Computed values

formula  symmetry  functional  result
ZrTi2InC  No. 123  PET-OMat-S (machine-learned potential)  conventional cell volume 83.17 Å³; number of formula units Z 1
Ti2Si  No. 189  PBEsol  conventional cell volume 138.3 Å³; number of atoms in the cell 9
HfTiVN3  No. 156  HISS  unit cell volume 60.41 Å³; number of formula units Z 1
TiAsH  No. 216  rVV10  cell volume (Z = 4) 193.5 Å³
Rh2Sn3Pb  Fmm2  HSE06  conventional cell volume (Z = 4) 480.1 Å³
Lu3ScC2F4  No. 8  HSE06+D3(BJ)  cell volume V (Z = 2) 282.5 Å³
K2ThO3  No. 12  r2SCAN  unit cell volume (Z = 4) 446.2 Å³; volume per atom 18.59 Å³
Li2TaNbO6  No. 146  PBE  conventional cell volume (hexagonal axes) 327.1 Å³; number of formula units Z 3